r2SCAN+rVV10 predicts that Sc3 Te4 in No. 65 has a unit cell volume (Z = 2) of 392.8 Å³.
r²SCAN predicts that Ga1 In6 N8 Sc1 in No. 156 has a unit cell volume of 238.7 Å³ and a number of atoms in the cell of 16.
revPBE+D3 gives Co3 Nb1 in No. 186 a unit-cell volume (Z = 6) of 283.7 Å³.
MACE-MPA-0 (machine-learned potential) gives NiPdSi in P4/nmm a conventional cell volume (6 atoms) of 84.83 Å³.
PET-OMat-S (machine-learned potential) predicts that Br3 K2 Tl1 in No. 71 has a volume of the unit cell (12 atoms) of 457.6 Å³.
r2SCAN+rVV10 predicts that Ca1 La4 P5 in No. 71 has a unit cell volume of 544.4 Å³ and a number of formula units Z of 2.
GGA-PBEsol predicts that C1 Ge1 Si6 in No. 6 has a conventional cell volume (Z = 1) of 139.9 Å³.
GGA-PBE gives cubic strontium zirconium trioxide in No. 221 a volume of the unit cell (Z = 1) of 72.63 Å³.
MACE-MPA-0 (machine-learned potential) gives VO2(B) in C2/m a cell volume V (24 atoms) of 289.0 Å³.
r²SCAN predicts that Cr3 Ir1 S6 in No. 148 has a cell volume (hexagonal axes) of 513.3 Å³ and a number of formula units Z of 3.
HSE03+SOC gives Al2 Hf1 Zn1 in No. 65 a conventional cell volume (Z = 2) of 132.9 Å³.
r²SCAN gives Cu1 Ga3 Y1 in No. 107 a unit cell volume (10 atoms) of 175.7 Å³.
PET-OMAD-S (machine-learned potential) predicts that chalcopyrite CdGeAs2 in I-42d has a cell volume V of 400.3 Å³ and a number of formula units Z of 4.
GGA-PBEsol predicts that Cd1 Pb1 Se4 Sn2 in No. 74 has a conventional cell volume (32 atoms) of 825.0 Å³.
r2SCAN+rVV10 predicts that C₄H₈Br₂CdN₈ in No. 14 has a cell volume of 549.2 Å³ and a number of atoms in the cell of 46.
GGA-PBEsol gives Sc2 Si1 in No. 62 a unit-cell volume of 227.4 Å³ and a number of formula units Z of 4.
BLYP predicts that cubic silicon diphosphate in No. 205 has a cell volume of 470.4 Å³ and a number of formula units Z of 4.
GGA-PBEsol gives Al2 As2 In3 N3 in No. 8 a unit-cell volume (20 atoms) of 348.7 Å³.
r²SCAN gives As1 Eu5 Nb4 O20 in No. 15 a volume of the unit cell (Z = 4) of 1522 Å³.
r2SCAN+rVV10 predicts that In2 Sb1 Se5 in No. 13 has a unit-cell volume of 1734 Å³ and a number of formula units Z of 8.
GGA-PBEsol gives Mo1 P2 Ru2 Zr1 in No. 11 a volume of the unit cell (Z = 2) of 169.0 Å³.
PET-MAD-S 1.6 (machine-learned potential) gives Hf4 Ru5 Zn1 in No. 123 a unit cell volume (10 atoms) of 162.3 Å³.
MS0 predicts that Ga5 Pt1 U1 in No. 123 has a unit cell volume (Z = 1) of 123.0 Å³.
r2SCAN+D3(BJ) predicts that Ba4 S1 Te3 in No. 221 has a volume of the conventional unit cell of 327.1 Å³ and a number of formula units Z of 1.
DFT-LDA gives Sc7Ti in P-6m2 a cell volume V (8 atoms) of 172.1 Å³.
r²SCAN predicts that O6 Sc1 Sn2 Ta1 in No. 38 has a unit cell volume (Z = 2) of 278.1 Å³ and a volume per atom of 13.90 Å³.
Stillinger-Weber (force field) gives ordered HgS₀.₂₅Se₀.₇₅ in No. 156 a unit cell volume (8 atoms) of 218.6 Å³.
r²SCAN gives Co2 Ga2 In1 Mn1 in No. 139 (remark: doubtful) a unit-cell volume of 331.7 Å³ and a number of atoms in the cell of 24.
vdW-DF2 gives Li2WS4 in I-42m a conventional cell volume (14 atoms) of 366.6 Å³ and a volume per atom of 26.19 Å³.
r2SCAN+rVV10 predicts that ScMnPb in P63/mmc has a conventional cell volume of 122.2 Å³ and a number of atoms in the cell of 6.
rMS-RPBEl predicts that GaAl5SbAs5 in Pmm2 has a unit cell volume (12 atoms) of 293.3 Å³.
r²SCAN gives Ru2TaSn in I4/mmm a cell volume V of 127.7 Å³ and a number of formula units Z of 2.